Q: What does PBEsol give for AlGa6N8Sc (C2/m)?
A: The unit cell volume is 304.6 Å³ and the number of formula units Z is 2.